Ag6Zn2Al [C2/c] was studied in r²SCAN, where its nearest neighbours (Ag–Zn) equals 2.68 Å and its nearest neighbours (Ag–Al) equals 2.72 Å.

Ga3AsS3 [Cm, No. 8] was studied in r²SCAN (remark: signs depend on the cell's orientation), where its piezoelectric stress coefficient (e11) equals 0.05 C/m², its piezoelectric stress coefficient (e12) equals 0.14 C/m², its piezoelectric stress coefficient (e13) equals 0.00 C/m², its piezoelectric stress coefficient (e15) equals 0.07 C/m², its piezoelectric stress coefficient (e24) equals 0.26 C/m² and its piezoelectric stress coefficient (e26) equals 0.19 C/m².

Within r2SCAN+rVV10, Sr2SnSe4 [P2_1/m, No. 11] is found to have a field gradient Vzz (Sn) of -2.54 ×10²¹ V/m² and a field gradient's asymmetry (Sn) of 0.23.

A missing tellurium atom (v_Te) in HgCd2Te2Se [Cmc2_1, No. 36] was studied in DD-RSH-CAM (remark: further charges may be stable), where its transition level above valence band (+2/0) equals 0.82 eV and its transition level below conduction band (+2/0) equals 0.52 eV.

MgRuZn3 [P2/m, No. 10] was studied in r²SCAN, where its states at the Fermi level equals 0.41 per eV per atom.

RbSrSi2NH6F22 [P1, No. 1] was studied in HSE06, where its calculated least direct gap equals 6.83 eV.

amorphous Hf39Al34Si27 oxide was studied in r2SCAN+rVV10 (remark: a learned potential made the glass), where its Cahill-Pohl minimum thermal conductivity at 300 K equals 1.0 W/(m K), its Cahill-Pohl minimum thermal conductivity at high temperature equals 1.2 W/(m K), its longitudinal speed of sound equals 5.46 km/s and its transverse speed of sound equals 2.95 km/s.

hafnium disilicide/silicon(111), with segregated In was studied in r²SCAN, where its interface energy equals 1.28 J/m².

Within r2SCAN+rVV10, CuAu-ordered In0.5Ga0.5P is found to have a density of 4.51 g/cm³, an energy above competing phases of 28 meV/atom and a cohesive energy of 3.60 eV/atom.

KLiPu2Cl8 [P2/m] was studied in r2SCAN+rVV10 shifted to the HSE06 gap, where its refractive index at long wavelengths equals 1.68, its electronic permittivity equals 2.81, its refractive index at 589 nm equals 1.70, its birefringence at long wavelengths equals 0.071, its birefringence at 589 nm equals 0.077 and its Abbe number equals 48.

Within rev-vdW-DF2, Ta2Pd [P4/nmm, No. 129] is found to have a calculated band gap of 0.00 eV.

silicon(111) covered by SmSI(0001) was studied in r2SCAN+rVV10, where its shortest distance across equals 3.60 Å.